Computed values

[r2SCAN meta-GGA] TiZrGe2Si2 [C2, monoclinic]: cell volume = 194.3 Å³, number of atoms in the cell = 12